With DFT-PBEsol, we obtain for CdO [#186] a conventional cell volume of 261.2 Å³ and a number of formula units Z of 8.

Calculations on CoRh₄Ti₅ [#123] with PET-OMat-S (machine-learned potential) yield a conventional cell volume of 146.5 Å³, a number of atoms in the cell of 10 and a volume per atom of 14.65 Å³.

Calculations on Sn₂ZrHfO₆ [#123] with MACE-MPA-0 (machine-learned potential) yield a conventional cell volume of 144.6 Å³ and a number of formula units Z of 1.

With DFT-r2SCAN, we obtain for HfNb₂Sn [#11] a conventional cell volume (Z = 2) of 161.8 Å³ and a volume per atom of 20.22 Å³.

Calculations on GaAl₂B₅N₈ [#156] with rVV10 yield a conventional cell volume of 179.6 Å³ and a number of formula units Z of 1.

With PET-OMAD-S (machine-learned potential), we obtain for LiAlSe2 [P-3m1] a conventional cell volume of 73.26 Å³ and a number of formula units Z of 1.

Calculations on Mg3BN3 [P4/mmm] with DFT-PBEsol yield a conventional cell volume (7 atoms) of 74.72 Å³.

Calculations on Pb₂BiSbTe₅ [#1] with DFT-r2SCAN yield a conventional cell volume of 661.0 Å³ and a number of atoms in the cell of 18.

Calculations on Mg₃Cu₃Ge [#166] with DFT-r2SCAN yield a conventional cell volume (hexagonal axes) of 345.2 Å³ and a number of formula units Z of 3.

Calculations on LiNbRhIn [#216] with PET-MAD-S 1.6+D3(BJ) (machine-learned potential) yield a conventional cell volume of 247.8 Å³ and a number of formula units Z of 4.

Calculations on TiRhAl2 [P-6m2] with PET-MAD-S 1.6 (machine-learned potential) yield a conventional cell volume (4 atoms) of 61.15 Å³.

Calculations on CoPd₂Ni [#25] with DFT-PBEsol yield a conventional cell volume of 50.64 Å³, a number of atoms in the cell of 4 and a volume per atom of 12.66 Å³.

With MS1, we obtain for CoSi [P21/c] a conventional cell volume of 84.23 Å³, a number of formula units Z of 4 and a volume per atom of 10.53 Å³.

Calculations on TiCoCu₂ [#99] with EAM (force field) (remark: doubtful: it relaxed to a cell whose proportions differ from the given one's by over 8%) yield a conventional cell volume (Z = 1) of 52.84 Å³ and a volume per atom of 13.21 Å³.

Calculations on C₅H₅BrClN [#29] with r2SCAN+rVV10 yield a conventional cell volume of 634.9 Å³, a number of atoms in the cell of 52 and a volume per atom of 12.21 Å³.

With DFT-r2SCAN, we obtain for SrCu₂S₂ [#164] a conventional cell volume (5 atoms) of 92.62 Å³.

Calculations on Na2GeN2 [C2/m] with DFT-HSE06 yield a conventional cell volume of 165.1 Å³ and a number of atoms in the cell of 10.

With DFT-PBEsol, we obtain for alpha-Sn [#227] a conventional cell volume of 278.5 Å³ and a number of atoms in the cell of 8.

With rev-vdW-DF2, we obtain for ZrSnPtS6 [P3m1] a conventional cell volume of 191.2 Å³ and a number of atoms in the cell of 9.

Calculations on Hf₃TaPd₂Si₄ [#8] with BEEF-vdW yield a conventional cell volume (20 atoms) of 326.8 Å³ and a volume per atom of 16.34 Å³.

With LAK, we obtain for pyrite-type OsSe₂ a conventional cell volume (12 atoms) of 220.7 Å³.

Calculations on zinc blende SiGe with DFT-PBE yield a conventional cell volume of 175.4 Å³ and a number of formula units Z of 4.

With r2SCAN-L, we obtain for Zr₃Ru₂Si₄ [#12] a conventional cell volume of 296.9 Å³ and a number of formula units Z of 2.

Calculations on ordered W₀.₅Mo₀.₅ [#65] with SevenNet-l3i5 (machine-learned potential) yield a conventional cell volume of 64.34 Å³, a number of atoms in the cell of 4 and a volume per atom of 16.08 Å³.

Calculations on Ta₃Ru [#63] with DFT-HSE06 yield a conventional cell volume of 266.4 Å³ and a number of formula units Z of 4.

With PET-MAD-S 1.6 (machine-learned potential), we obtain for MgCuSe₂ [#156] a conventional cell volume of 93.23 Å³ and a number of atoms in the cell of 4.

With PET-OMat-S (machine-learned potential), we obtain for HfMo₂N [#129] a conventional cell volume of 111.0 Å³ and a number of formula units Z of 2.

Calculations on Pd2AuSi4 [R-3m] with DFT-PBEsol yield a conventional cell volume (hexagonal axes, Z = 3) of 339.2 Å³ and a volume per atom of 16.15 Å³.

Calculations on Mg3S2Se [Cc] with DFT-r2SCAN yield a conventional cell volume of 571.8 Å³ and a number of formula units Z of 4.

Calculations on Ir₂PtAl₃ [#123] with DFT-HSE06 yield a conventional cell volume (Z = 1) of 82.40 Å³.

With DFT-r2SCAN, we obtain for YNi₂Si [#62] a conventional cell volume (16 atoms) of 240.6 Å³.

With MACE-MPA-0+D3(BJ) (machine-learned potential), we obtain for NbSe2IBr [P-1] a conventional cell volume of 265.2 Å³ and a number of formula units Z of 2.